Al2PAs (I-42d); PBEsol; unit cell volume: 346.4 Å³; number of atoms in the cell: 16; volume per atom: 21.65 Å³
Mg2SnS3 (P-3m1); r²SCAN+D3(BJ); unit cell volume (Z = 1): 118.1 Å³
Fe4Ni15Zn (P4/mmm); r²SCAN; unit cell volume: 217.2 Å³; number of atoms in the cell: 20; volume per atom: 10.86 Å³
TaGe (P213); r²SCAN; unit cell volume (Z = 4): 133.4 Å³
LiCrS2 (P-3m1); r²SCAN+rVV10; unit cell volume: 61.96 Å³; number of atoms in the cell: 4
Mo4N3H (P63/mmc); PBEsol; unit cell volume: 151.4 Å³; number of formula units Z: 2
BiCdO2Br (P4mm); r²SCAN+D4; unit cell volume (5 atoms): 106.1 Å³; volume per atom: 21.21 Å³
LaCoAsO (P4/nmm); r²SCAN; unit cell volume (Z = 2): 138.1 Å³; volume per atom: 17.26 Å³